## Na3LiO2 (space group P-4m2)
SevenNet-l3i5+D3(BJ) (machine-learned potential) results
volume of the unit cell: 74.60 Å³
number of atoms in the cell: 6

## RuCuAl (space group Imma, no. 74)
PBEsol results
cell volume V (Z = 4): 153.5 Å³

## V (space group Im-3m)
r²SCAN results
volume of the conventional unit cell (2 atoms): 26.52 Å³
volume per atom: 13.26 Å³

## Cu₂Sn₂P₃Sb (space group C2, no. 5)
r²SCAN results
cell volume: 365.6 Å³
number of formula units Z: 2

## Li2MgH4 (space group Cmmm)
r²SCAN results
volume of the unit cell: 142.1 Å³
number of formula units Z: 2
volume per atom: 10.15 Å³

## SnGeO4 (space group Cmmm)
LDA results
volume of the unit cell: 124.5 Å³
number of formula units Z: 2
volume per atom: 10.37 Å³

## CdSnAs₂ (space group P4̄m2, no. 115)
PBEsol results
unit cell volume (Z = 1): 112.0 Å³

## Cd₅PbS₃Se₃ (space group P3m1, no. 156)
r²SCAN results
unit cell volume: 344.5 Å³
number of atoms in the cell: 12

## InTe (space group P6₃/mmc, no. 194)
SCAN results
unit cell volume (Z = 2): 121.2 Å³

## Li₂HfWO₆ (space group R3, no. 146)
PBE results
conventional cell volume (hexagonal axes, 30 atoms): 328.2 Å³
volume per atom: 10.94 Å³

## Ti2AlN (space group R-3m)
r²SCAN results
unit-cell volume (hexagonal axes, Z = 3): 158.2 Å³

## SnWO5 (space group Pmn21)
PBEsol results
conventional cell volume (Z = 2): 197.1 Å³
volume per atom: 14.08 Å³

## V₂Ni₂GeSi (space group P4mm, no. 99)
r2SCAN-L results
volume of the conventional unit cell: 75.83 Å³
number of formula units Z: 1

## Hf₂AlBi₃ (space group P4̄m2, no. 115)
r²SCAN results
unit cell volume (6 atoms): 144.8 Å³
volume per atom: 24.13 Å³

## SrCaZrTiO6 (space group I-4)
LDA results
cell volume V: 239.6 Å³
number of formula units Z: 2

## TiNbMo₃Al (space group Amm2, no. 38)
HSE12s results
unit cell volume (12 atoms): 187.6 Å³

## Mg₅Zr₄ (space group I4/mmm, no. 139)
EAM (force field) results
unit cell volume (Z = 2): 394.9 Å³

## CoCu₅ (space group P4/mmm, no. 123)
PBEsol results
conventional cell volume (6 atoms): 66.99 Å³

## skutterudite NiSb₃
PBEsol results
unit cell volume (Z = 8): 756.5 Å³
volume per atom: 23.64 Å³

## TiMo₂Al₂ (space group P4/mbm, no. 127)
LDA results
unit cell volume (10 atoms): 149.4 Å³

## delta′-Ti₂N
PBEsol results
unit cell volume: 148.0 Å³
number of atoms in the cell: 12
volume per atom: 12.33 Å³

## CaPdAlGe (space group R3m)
PBEsol results
volume of the unit cell (hexagonal axes): 245.0 Å³
number of atoms in the cell: 12

## Pd₇O₈ (space group Pm3̄, no. 200)
r²SCAN results
unit cell volume: 182.6 Å³
number of formula units Z: 1

## Y₂Pt₃PdGa₂ (space group P3m1, no. 156)
MACE-MPA-0 (machine-learned potential) results
cell volume: 153.3 Å³
number of atoms in the cell: 8
volume per atom: 19.17 Å³